First-principles data

Li$_{6}$Sr$_{3}$Ta$_{2}$O$_{11}$ [Pmma] (at 300 kelvin) was studied in r2SCAN, where its median heat-carrier MFP equals 21 nm, its thermal-conductivity-weighted median phonon group velocity equals 2.9 km/s and its median relaxation time of heat-carrying phonons equals 6.3 ps.
Within r2SCAN with HSE06 band edges, $\mathrm{Al_{i}}$ in alumotantite (aluminum tantalate) (remark: further charges may be stable) is found to have a no. of unpaired e⁻ (charge +3) of 0.00 and a no. of unpaired e⁻ (charge +2) of 1.